Computed values

Task: estimate the r2SCAN result for monoclinic cesium barium tantalum sulfide CsBaTa₂S₆ (C2).
Answer: total magnetic moment 0.00 μB/formula unit